{"compound": "TiNbMoZn", "space_group": "P4mm", "system": "-2% uniaxial strain along [001]", "method": "DFT (r2SCAN)", "lowest optical phonon at the zone centre (negative if imaginary) [cm⁻¹]": 144.3}
{"compound": "ZnCrO4", "space_group": "P2/c", "method": "DFT (PBEsol)", "lowest optical phonon at the zone centre (negative if imaginary) [cm⁻¹]": -89.94}
{"compound": "Ge3Sn", "space_group": "P-3m1", "method": "DFT (PBEsol)", "remark": "metallic, and in good metals electrons carry most of the heat; the lattice part leaves out scattering by electrons, so may be too high", "lowest optical phonon at the zone centre (negative if imaginary) [cm⁻¹]": 35.76, "mean lattice thermal conductivity at 300 K [W/(m K)]": 18.00, "lattice thermal conductivity across the c axis at 300 K [W/(m K)]": 20.06, "lattice thermal conductivity along the c axis at 300 K [W/(m K)]": 13.87, "mean lattice thermal conductivity at 300 K with a single isotope of each element [W/(m K)]": 19.47}
{"compound": "GeNb₃C₃Sn", "space_group": "#160", "method": "DFT (r2SCAN)", "lowest optical phonon at the zone centre (negative if imaginary) [cm⁻¹]": -28.93}